* SrAg2O2 in I4_1/amd, electron carriers: r2SCAN+SOC Seebeck coefficient at 300 K (doping 1e+18 per cm³) -518 μV/K, Seebeck coefficient at 300 K (doping 1e+19 per cm³) -321 μV/K, Seebeck coefficient at 300 K (doping 1e+20 per cm³) -136 μV/K, Seebeck coefficient at 300 K (doping 1e+21 per cm³) -27 μV/K
* TiCo2Al in Fm-3m, on the lattice of TiAg2Al: DFT (PBEsol) (remark: without LO-TO splitting) highest zone-center phonon 193 cm-1
* MgSnAsP in I212121: r2SCAN+rVV10 energy above hull 3 meV/atom, cohesive energy 3.37 eV/atom, density 3.97 g/cm³, formation energy with spin-orbit coupling -0.399 eV/atom
* Mn3Ta2S8 in Pbam: DFT (r2SCAN) plasma frequency 0.79 eV, rms Fermi velocity 1.47 ×10⁵ m/s, resistivity times mean free path 135 ×10⁻¹⁶ Ω m², lowest plasma frequency 0.31 eV, highest plasma frequency 1.17 eV, resistivity times mean free path along best axis 76.6 ×10⁻¹⁶ Ω m²
* MgZnSe2 in R3m: r2SCAN+rVV10 highest phonon frequency 340 cm-1, highest longitudinal phonon frequency at gamma 340 cm-1, mean phonon frequency 175 cm-1, Debye temperature of the mean phonon frequency 335 K, widest phonon gap 54 cm-1, zero point energy 32.5 meV/atom
* CsPdRu2O8 in C2/m: DFT (r2SCAN) formation energy -0.95 eV/atom
* Ca2Pd2Hg in Immm: DFT (r2SCAN) formation energy -0.70 eV/atom
* NaAg2PuCl6 in R-3: r2SCAN+U mean Bader charge (Na) 0.89 e, mean Bader charge (Ag) 0.62 e, mean Bader charge (Pu) 2.07 e, mean Bader charge (Cl) -0.70 e
* KNaTe in Pnma, electron carriers: r2SCAN+SOC Seebeck coefficient at 300 K (doping 1e+18 per cm³) -311 μV/K, Seebeck coefficient at 300 K (doping 1e+19 per cm³) -134 μV/K, Seebeck coefficient at 300 K (doping 1e+20 per cm³) -36 μV/K
* KNiPaS4 in P-1: DFT (r2SCAN) sizes of spin moments (with spin-orbit coupling, Ni) 1.25 μB
* HoPtAl2 in Cmcm, partner: Mg(0001), face: (1 1 2): DFT (PBEsol) work of adhesion to Mg(0001) by PBEsol 1.71 J/m²
* Ca3SiO in Imma, silicon-on-oxygen antisite, in the growth that favours it most: r2SCAN with HSE06 band edges (remark: further charges may be stable) formation energy with Fermi level in mid gap 3.91 eV
* BaPd4Zn8 in I4/mmm: DFT (r2SCAN) width of hyperbolic range 0.00 eV, mean interband ε2 from 800 to 2500 nm 39
* CsAgZrTe3 in P2_1/m: hybrid DFT (HSE06) calculated band gap 0.68 eV
* CuScZrS4 in Imma: r2SCAN+SOC (remark: The undoped crystal's own electrons and holes change the coefficient by 10 μV/K or more up to 10¹⁹ per cm³ at 300 K, up to 10²⁰ at 600 K and up to 10²⁰ at 900 K, and the second set's often at heavier doping and lower temperature too. Those values, of which some even have their sign reversed, hang on the gap, and on giving electrons and holes the same relaxation time. r2SCAN usually makes a gap too narrow. HSE06 gives these bands a gap of 0.74 eV) undoped conductivity over relaxation time (c, 300 K) 0.21 ×10¹⁸ per Ω m s, undoped conductivity over relaxation time (c, 600 K) 1.2 ×10¹⁸ per Ω m s, undoped conductivity over relaxation time (c, 900 K) 2.7 ×10¹⁸ per Ω m s
* Ag6AuBi in P-6m2: DFT (r2SCAN) mean Bader basin volume (Ag) 17.7 Å³, mean Bader basin volume (Au) 21.6 Å³, mean Bader basin volume (Bi) 23.1 Å³
* Cu2MgSiTeSe3 in Cm: DFT (r2SCAN) elastic constant (C46) -0.7 GPa
* CsCdVCl6 in C2: r2SCAN+U+rVV10 shifted to the HSE06 gap refractive index at long wavelengths 1.70, electronic permittivity 2.87, refractive index at 589 nm 1.73, birefringence at long wavelengths 0.019, birefringence at 589 nm 0.023, Abbe number 29
* digallium tritelluride (Ga2Te3) in Imm2, valence-band holes: r2SCAN+SOC (remark: The undoped crystal's own electrons and holes change the coefficient by 10 μV/K or more up to 10¹⁸ per cm³ at 600 K and up to 10¹⁹ at 900 K, and the second set's often at heavier doping and lower temperature too. Those values, of which some even have their sign reversed, hang on the gap, and on giving electrons and holes the same relaxation time. r2SCAN usually makes a gap too narrow. HSE06 gives these bands a gap of 0.92 eV) highest power factor over relaxation time (300 K) 11 ×10¹⁰ W/(m K² s), highest power factor over relaxation time (600 K) 21 ×10¹⁰ W/(m K² s), highest power factor over relaxation time (900 K) 30 ×10¹⁰ W/(m K² s)
* V6GaAl in Amm2: DFT (r2SCAN) bulk modulus 154 GPa
* RbCuBeSe2 in Cmme: r2SCAN shifted to the HSE06 gap onset of direct absorption at 1 per μm 3.16 eV, calculated onset above band gap 0.30 eV, onset of direct absorption at 10 per μm 3.43 eV, direct absorption at 589 nm 0.00 per μm, efficiency of an ideal solar cell 0.5 μm thick by direct absorption 3.4 %
* LaCuxGa1−xO3 (x = 0.375) in R-3c, substitutionally disordered alloy: DFT (r2SCAN) (remark: The cell didn't keep the structure that is given, since the atoms of one kind of site moved 0.19 Å together, so its values are those of a distorted form) mixing energy 15.3 meV/atom, interaction parameter 0.327 eV per shared site, net spin moment 0.00 μB/atom, density 7.19 g/cm³, volume above Vegard's law 0.6 %
* Sr2Cu2In in Immm: DFT (r2SCAN) reflectance (450 nm) 56 %, reflectance (550 nm) 60 %, reflectance (633 nm) 69 %, reflectance (650 nm) 70 %
* Ga(010) on YF3(010) (β-YF3 structure): r2SCAN+rVV10 with HSE06 band edges electron barrier 4.04 eV
* BeGaAlTe4 in I-4, +1.6% biaxial strain in the (001) plane, other dimensions held: DFT (PBEsol) energy relative to the unstrained cell 3.336 meV/atom, mean in-plane stress, positive in tension 1.315 GPa
* Ca2Pt6Si3 in P-62m: DFT (r2SCAN) width of hyperbolic range 0.00 eV, mean interband ε2 from 800 to 2500 nm 33
* barium titanium oxide (BaTiO3) in C222_1: DFT (r2SCAN) highest mode slope 5.0 cm-1/GPa, highest mode Gruneisen parameter 0.76, bulk modulus 121 GPa [experiment: BaTiO3 (tetragonal, P4mm): bulk modulus = 177 GPa (293 K, polycrystal average from single-crystal data)]
* C16H12N2O4S in P-1: r2SCAN+rVV10 mean Bader charge (C) 0.27 e, mean Bader charge (H) 0.16 e, mean Bader charge (O) -1.22 e, mean Bader charge (N) -0.90 e, mean Bader charge (S) 0.32 e
* RhPtZn6 in Fmmm: DFT (r2SCAN) resistivity times mean free path along worst axis 14.1 ×10⁻¹⁶ Ω m²
* MgGa3Al2 in Cmmm: DFT (r2SCAN) states at the Fermi level 0.36 per eV per atom
* sphalerite (zinc(II) sulfide), zinc-site silicon, 1 in 16: DFT (PBEsol) substitution energy 2.99 eV
* La5AuSi2 in I4/mcm: DFT (r2SCAN) bulk modulus 51 GPa